Calculated properties

r2SCAN+U run on monoclinic Cu2NiSnO4 (P2/m) finished: rms vibrational amplitude of copper along a single axis at T = 298 K = 0.111 Å, rms vibrational amplitude of nickel along a single axis at T = 298 K = 0.070 Å, rms vibrational amplitude of tin along a single axis at T = 298 K = 0.064 Å, rms vibrational amplitude of oxygen along a single axis at T = 298 K = 0.076 Å
r2SCAN run on orthorhombic SrTb2O4 (Pnma) finished: rms vibrational amplitude of strontium along a single axis at T = 298 K = 0.082 Å, rms vibrational amplitude of terbium along a single axis at T = 298 K = 0.065 Å, rms vibrational amplitude of oxygen along a single axis at T = 298 K = 0.082 Å
r2SCAN+U run on MnTe2O5 (Pbcn) finished: rms vibrational amplitude of manganese along a single axis at T = 298 K = 0.094 Å, rms vibrational amplitude of tellurium along a single axis at T = 298 K = 0.091 Å, rms vibrational amplitude of oxygen along a single axis at T = 298 K = 0.121 Å
r2SCAN+U run on monoclinic Ba2YFeO5 (P21/c) finished: rms vibrational amplitude of barium along a single axis at T = 298 K = 0.097 Å, rms vibrational amplitude of yttrium along a single axis at T = 298 K = 0.073 Å, rms vibrational amplitude of iron along a single axis at T = 298 K = 0.072 Å, rms vibrational amplitude of oxygen along a single axis at T = 298 K = 0.108 Å
r2SCAN run on orthorhombic SrIr2B2 (Fddd) finished: rms vibrational amplitude of strontium along a single axis at T = 298 K = 0.082 Å, rms vibrational amplitude of iridium along a single axis at T = 298 K = 0.058 Å, rms vibrational amplitude of boron along a single axis at T = 298 K = 0.077 Å
r2SCAN run on trigonal CaBe2P2 (P-3m1) finished: rms vibrational amplitude of calcium along a single axis at T = 298 K = 0.080 Å, rms vibrational amplitude of beryllium along a single axis at T = 298 K = 0.091 Å, rms vibrational amplitude of phosphorus along a single axis at T = 298 K = 0.072 Å
r2SCAN run on trigonal SrPtSbO6 (P312) finished: rms vibrational amplitude of strontium along a single axis at T = 298 K = 0.091 Å, rms vibrational amplitude of platinum along a single axis at T = 298 K = 0.069 Å, rms vibrational amplitude of antimony along a single axis at T = 298 K = 0.074 Å, rms vibrational amplitude of oxygen along a single axis at T = 298 K = 0.095 Å
r2SCAN+U run on hexagonal Mn3SnO8 (P63mc) finished: rms vibrational amplitude of manganese along a single axis at T = 298 K = 0.057 Å, rms vibrational amplitude of tin along a single axis at T = 298 K = 0.059 Å, rms vibrational amplitude of oxygen along a single axis at T = 298 K = 0.069 Å
r2SCAN+rVV10 run on Rb2NaAlAs2 (Ibam) finished: rms vibrational amplitude of rubidium along a single axis at T = 298 K = 0.147 Å, rms vibrational amplitude of sodium along a single axis at T = 298 K = 0.133 Å, rms vibrational amplitude of aluminum along a single axis at T = 298 K = 0.104 Å, rms vibrational amplitude of arsenic along a single axis at T = 298 K = 0.109 Å
r2SCAN run on B2 zirconium cobalt (Pm-3m) finished: rms vibrational amplitude of zirconium along a single axis at T = 298 K = 0.068 Å, rms vibrational amplitude of cobalt along a single axis at T = 298 K = 0.078 Å
r2SCAN run on rhombohedral AlTa3(PO4)6 (R3) finished: rms vibrational amplitude of aluminum along a single axis at T = 298 K = 0.070 Å, rms vibrational amplitude of tantalum along a single axis at T = 298 K = 0.061 Å, rms vibrational amplitude of phosphorus along a single axis at T = 298 K = 0.071 Å, rms vibrational amplitude of oxygen along a single axis at T = 298 K = 0.113 Å
r2SCAN run on BaSr(CO3)2 (C2/c) finished: rms vibrational amplitude of barium along a single axis at T = 298 K = 0.098 Å, rms vibrational amplitude of strontium along a single axis at T = 298 K = 0.092 Å, rms vibrational amplitude of carbon along a single axis at T = 298 K = 0.098 Å, rms vibrational amplitude of oxygen along a single axis at T = 298 K = 0.124 Å
r2SCAN run on tetragonal CaAu2O4 (I41/a) finished: rms vibrational amplitude of calcium along a single axis at T = 298 K = 0.085 Å, rms vibrational amplitude of gold along a single axis at T = 298 K = 0.063 Å, rms vibrational amplitude of oxygen along a single axis at T = 298 K = 0.081 Å
r2SCAN run on rhombohedral copper chromium disulfide (R3m) finished: rms vibrational amplitude of copper along a single axis at T = 298 K = 0.129 Å, rms vibrational amplitude of chromium along a single axis at T = 298 K = 0.074 Å, rms vibrational amplitude of sulfur along a single axis at T = 298 K = 0.078 Å
r2SCAN+U run on tetragonal KCoO2 (P4/nmm) finished: rms vibrational amplitude of potassium along a single axis at T = 298 K = 0.117 Å, rms vibrational amplitude of cobalt along a single axis at T = 298 K = 0.080 Å, rms vibrational amplitude of oxygen along a single axis at T = 298 K = 0.100 Å
r2SCAN run on cubic Ba2HoRuO6 (Fm-3m) finished: rms vibrational amplitude of barium along a single axis at T = 298 K = 0.083 Å, rms vibrational amplitude of holmium along a single axis at T = 298 K = 0.057 Å, rms vibrational amplitude of ruthenium along a single axis at T = 298 K = 0.050 Å, rms vibrational amplitude of oxygen along a single axis at T = 298 K = 0.091 Å